{"formula": "tetragonal ZnAl", "sg": "P4/nmm, no. 129", "xc": "DFT (r2SCAN)", "shear modulus G [GPa]": 42.7, "Young's modulus of elasticity [GPa]": 111, "Poisson coefficient": 0.30, "calculated density [g/cm^3]": 5.06, "bulk modulus under hydrostatic loading [GPa]": 90.9, "universal anisotropy index (5G_V/G_R + K_V/K_R − 6)": 0.22}
{"formula": "tetragonal SrCaSi", "sg": "P4/nmm, no. 129", "xc": "DFT (r2SCAN)", "average Bader charge of Sr [e]": 1.32, "average Bader charge of Ca [e]": 1.27, "average Bader charge of Si [e]": -2.59}
{"formula": "triclinic Ta35WN18(010) slab", "sg": "P1, no. 1", "xc": "DFT (r2SCAN)", "surface formation energy [J/m2]": 2.86}
{"formula": "MnGa2I8", "sg": "C2/m", "xc": "r2SCAN+U+rVV10", "bulk elastic modulus [GPa]": 10}
{"formula": "Rb2LiGdF6", "sg": "Fm-3m", "xc": "DFT (r2SCAN)", "fully spin-polarised energy range at the top of the valence band [eV]": 0.72, "energy of the other spin channel's band edge above the conduction band minimum [eV]": 0.91}
{"formula": "rhombohedral ordered K0.8Na0.2I", "sg": "R-3m, no. 166", "xc": "r2SCAN+rVV10", "bulk modulus divided by modulus of rigidity": 1.97, "v_l [km s⁻¹]": 2.74, "S-wave velocity V_S [km s⁻¹]": 1.51, "Debye-averaged speed of sound [km s⁻¹]": 1.68, "Debye temperature (Θ_D) [K]": 145, "minimum lattice thermal conductivity [W m⁻¹ K⁻¹]": 0.27}
{"formula": "rhombohedral RbPd2O3", "sg": "R-3m, no. 166", "case": "calculated at 600 K", "xc": "DFT (r2SCAN)", "frequency ω at which the normalized cumulative κ_L of 100 nm grains reaches 50% [1/cm]": 132, "frequency ω at which the normalized cumulative κ_L of 100 nm grains reaches 90% [1/cm]": 282}
{"formula": "monoclinic MoCrAs3", "sg": "C2/m, no. 12", "xc": "DFT (r2SCAN)", "magnetic moment per atom [μ_B/atom]": 0.00}
{"formula": "monoclinic La2CuIrO6", "sg": "C2/m, no. 12", "xc": "DFT (r2SCAN)", "first-neighbor distance r(Cu–O) [Å]": 1.97, "first-neighbor distance r(Ir–O) [Å]": 1.98, "first-neighbor distance r(La–O) [Å]": 2.33}
{"formula": "Zr2MnFe3", "sg": "P63/mmc", "xc": "r2SCAN + SOC", "MAE density [MJ/m³]": 0.97, "E_MAE [meV per magnetic atom]": 0.14, "anisotropy field B_a [T]": 2.6, "κ (magnetic hardness)": 1.18, "theoretical maximum energy product [kJ/m³]": 173, "spin magnetization [T]": 0.93}
{"formula": "hexagonal Sr3CoN3", "sg": "P63/m, no. 176", "case": "calculated at 300 K", "xc": "DFT (r2SCAN)", "intragrain lattice thermal conductivity along a for a grain size of 100 nm [W m⁻¹ K⁻¹]": 2.6, "intragranular κ_lat along the b axis (grain size 100 nm) [W m⁻¹ K⁻¹]": 2.6, "lattice thermal conductivity along the c axis within a single 100 nm grain [W m⁻¹ K⁻¹]": 4.7}
{"formula": "tetragonal Mg3Ag2Au", "sg": "P4/mmm, no. 123", "xc": "DFT (r2SCAN)", "shear modulus G [GPa]": 33.8, "Young's modulus of elasticity [GPa]": 88.5, "Poisson coefficient": 0.31, "calculated density [g/cm^3]": 7.53, "bulk modulus under hydrostatic loading [GPa]": 76.8, "universal anisotropy index (5G_V/G_R + K_V/K_R − 6)": 2.1}
{"formula": "tetragonal SrCrRuP2", "sg": "I-4m2, no. 119", "xc": "DFT (r2SCAN)", "formation energy from the elements [eV atom⁻¹]": -0.91}
{"formula": "monoclinic Mg4Pd2Sn5", "sg": "P2/m, no. 10", "xc": "DFT (r2SCAN)", "colour parameter L*": 91, "CIELAB red-green coordinate a*": -1, "yellowness (b*)": 3, "CIELAB chroma C*": 3}
{"formula": "orthorhombic La5YSnSiC2", "sg": "Immm, no. 71", "xc": "DFT (r2SCAN)", "density of electronic states g(E) within roughly 0.4 eV on either side of the Fermi level [states/eV per atom]": 0.493, "maximum zone-centre vibrational frequency of the computational cell [1/cm]": 429.0}
{"formula": "cubic Fr2NaTlF6", "sg": "Fm-3m, no. 225", "case": "O dopant on a F site, O doping level: 16.7%", "xc": "mBJ", "net spin magnetization integrated over the cell [μB]": 1, "maximum local spin moment [μB]": 0.913}
{"formula": "orthorhombic cysteine", "sg": "P212121, no. 19", "xc": "r2SCAN+rVV10 shifted to the HSE06 gap", "direct absorption onset at α = 1 μm⁻¹ [eV]": 6.22, "calculated absorption threshold measured from the band-gap energy [eV]": 0.06, "direct absorption onset at α = 10 μm⁻¹ [eV]": 6.38, "direct optical absorption coefficient α at λ = 589 nm [per μm]": 0.00, "limiting efficiency of a 0.5-micrometre-thick solar cell based on the direct absorption spectrum [%]": 0.0}
{"formula": "monoclinic thallous carbonate", "sg": "C2/m, no. 12", "experimental value": "density 7.11 g/cm³ (monoclinic, 298 K)", "xc": "r2SCAN+rVV10", "shear modulus G [GPa]": 10.0, "Young's modulus of elasticity [GPa]": 26.4, "Poisson coefficient": 0.32, "calculated density [g/cm^3]": 7.60, "bulk modulus under hydrostatic loading [GPa]": 24.8, "universal anisotropy index (5G_V/G_R + K_V/K_R − 6)": 1.1}
{"formula": "trigonal ZrPt3S4Se4", "sg": "P3m1, no. 156", "xc": "rVV10", "formation energy from the elements [eV atom⁻¹]": -0.61}
{"formula": "orthorhombic WSi5C6", "sg": "C222, no. 21", "xc": "PET-OMat-S (machine-learned potential)", "bulk elastic modulus [GPa]": 200}
{"formula": "monoclinic Na2RuO3", "sg": "C2/c, no. 15", "xc": "DFT (r2SCAN)", "O rms displacement from equilibrium along a, ⟨u_a²⟩^(1/2), at 298 K [Å]": 0.074, "rms displacement u_rms of O along [010] at T = 298 K [Å]": 0.074, "u_rms of O along c at 298 K [Å]": 0.075}
{"formula": "ScTaO4", "sg": "C2/c", "case": "holes", "xc": "HSE06 + SOC", "maximum PF/τ at 300 K [×10¹⁰ W/(m K² s)]": 14, "maximum PF/τ at 600 K [×10¹⁰ W/(m K² s)]": 26, "maximum PF/τ at 900 K [×10¹⁰ W/(m K² s)]": 34}
{"formula": "RbCl2", "sg": "I4/mmm", "case": "neutral Ar interstitial, 30-atom cell, Rb-rich", "xc": "vdW-DF3-opt2", "defect formation enthalpy ΔH_f [eV]": 0.08}
{"formula": "double perovskite strontium copper tellurate", "xc": "DFT (r2SCAN)", "percentage lattice strain Δa/a at 1% volume dilatation": 0.22, "percent c-axis strain at 1% volumetric strain": 0.55}